Computed values

LiMoO2 (C2/m) was studied in r2SCAN+U, where its spontaneous magnetization equals 0.00 T and its energy of the lowest non-ferromagnetic order relative to the ferromagnetic state equals -597 meV per magnetic atom.